Task: estimate the r2SCAN meta-GGA result for a dilute solid solution of copper in RhSr2O4 (I41/acd) (remark: it replaces Rh; with a chemical potential of -1.2 eV for the replaced atom).
Answer: solution energy relative to the elemental solute -0.04 eV

Q: What does r2SCAN meta-GGA give for a dilute solid solution of iron in CuAu-I-type PtMn (remark: it replaces Mn; with a chemical potential of -1.23 eV for the replaced atom)?
A: The solution energy relative to the elemental solute is -0.02 eV.

Q: What does r2SCAN meta-GGA give for a dilute solid solution of cobalt in Al3Hf3N (Fd-3m) (remark: it replaces Al; with a chemical potential of -0.55 eV for the replaced atom)?
A: The solution energy relative to the elemental solute is -1.52 eV.

Q: What does r2SCAN meta-GGA give for a dilute solid solution of barium in RhTaGe (Pnma) (remark: it replaces Ta; with a chemical potential of -0.65 eV for the replaced atom)?
A: The solution energy relative to the elemental solute is 3.56 eV.

Q: What does r2SCAN meta-GGA give for a dilute solid solution of tin in Al6Mn (Cmcm) (remark: it replaces Al; with a chemical potential of 0.0 eV for the replaced atom)?
A: The solution energy relative to the elemental solute is 0.89 eV.

Q: What does r2SCAN meta-GGA give for a dilute solid solution of tellurium in ZnTi3N (Pm-3m) (remark: it replaces Zn; with a chemical potential of -0.54 eV for the replaced atom)?
A: The solution energy relative to the elemental solute is 0.41 eV.

Task: estimate the r2SCAN meta-GGA result for a dilute Ta_W center in δ-WN (remark: with a chemical potential of 0.0 eV for the replaced atom).
Answer: solution energy relative to the elemental solute -2.39 eV

Q: What does r2SCAN meta-GGA give for a dilute solid solution of gallium in A15 V3Si (remark: it replaces Si; with a chemical potential of -1.87 eV for the replaced atom)?
A: The solution energy relative to the elemental solute is -0.75 eV.

Q: What does r2SCAN meta-GGA give for a dilute solid solution of yttrium in fluorite-type CoSi2 (Fm-3m) (remark: it replaces Si; with a chemical potential of -0.25 eV for the replaced atom)?
A: The solution energy relative to the elemental solute is 1.98 eV.

Q: What does r2SCAN meta-GGA give for a dilute solid solution of silicon in orthorhombic RuB2 (remark: it replaces B; with a chemical potential of -0.09 eV for the replaced atom)?
A: The solution energy relative to the elemental solute is 1.55 eV.